At the HSE06 hybrid DFT level, Na2LiCuO2 in P42/mnm shows a calculated band gap of 3.71 eV.
At the HSE06 hybrid DFT level, the (101) Al₅CoRu₄ surface in No. 123 (11.6 Å film) shows a calculated band gap of 0.00 eV.
According to r²SCAN+U, Tc₇Ti₉Sr₁₆O₄₈ in No. 225 has a calculated band gap of 0.40 eV.
At the HSE06 hybrid DFT level, Ta₆TeSe₂ in No. 12 shows a calculated band gap of 0.00 eV.
According to HSE06 hybrid DFT, AsTeSe in No. 12 has a calculated band gap of 0.65 eV.
According to HSE06 hybrid DFT, Tc(CO)₃(OH)·H₂O in No. 82 has a calculated band gap of 4.20 eV.
According to HSE06 hybrid DFT, Al₂GaZn₂ in No. 164 has a calculated band gap of 0.00 eV.
At the HSE03 level, the (101) surface of WPt5Zn4 in P4/mmm (5.5 Å film) shows a calculated band gap of 0.00 eV.
According to evGW0@PBEsol, Zn₃Mg₂S₅ in No. 44 has a calculated band gap of 3.95 eV.
According to GW (G0W0@r²SCAN), Zn₄MgS₃Se₂ in No. 160 has a calculated band gap of 3.00 eV.
At the r²SCAN+D3(BJ) level, MgCa₂TeS₂ in No. 71 shows a calculated band gap of 2.03 eV.
At the HSE06 hybrid DFT level, C₈H₇N₃ in No. 14 shows a calculated band gap of 4.41 eV.